Compound & Space group & Functional & Result \\
\hline
CaLiBr$_{3}$ & P2$_{1}$/m & r²SCAN+rVV10 & cell volume V 289.3 Å³; number of formula units Z 2; volume per atom 28.93 Å³ \\
Mg$_{2}$P$_{2}$Se$_{6}$ & R$\bar{3}$ & r²SCAN+rVV10 & cell volume V (hexagonal axes) 716.1 Å³; number of formula units Z 3; volume per atom 23.87 Å³ \\
ZnCa$_{2}$H$_{6}$ & I4/mmm & PBEsol & cell volume V 174.2 Å³; number of atoms in the cell 18 \\
zinc telluride (ZnTe) & P6$_{4}$22 & LDA & cell volume V 148.1 Å³; number of atoms in the cell 6 \\